Simulation summary

Crystal, Space group, Functional, Remark, Result
ZnPbRb2F6, "Fm-3m, No. 225", r²SCAN, -, volume of the conventional unit cell (Z = 4) 696.0 Å³
Y2O2Te, "I4/mmm, No. 139", r²SCAN, -, unit-cell volume 192.0 Å³; number of formula units Z 2
TiSi2C3, P63mc, PET-MAD-S 1.6+D3(BJ) (machine-learned potential), -, unit cell volume (Z = 2) 133.2 Å³; volume per atom 11.10 Å³
RbTaF3, Pm-3m, GGA-PBEsol, -, unit-cell volume 78.84 Å³; number of atoms in the cell 5
Ti2BaSrO6, "P4/mmm, No. 123", GGA-PBE, -, volume of the unit cell 127.0 Å³; number of formula units Z 1
HgCsBrCl2, "P2_1/m, No. 11", HSE, doubtful: it relaxed to a cell whose proportions differ from the given one's by over 8%, unit-cell volume (Z = 2) 426.0 Å³
ScGeSbTe4, "P2, No. 3", PET-OMat-S (machine-learned potential), -, unit cell volume (Z = 2) 440.5 Å³
Ag2Li, "P2/m, No. 10", MACE-MPA-0 (machine-learned potential), -, cell volume (6 atoms) 102.1 Å³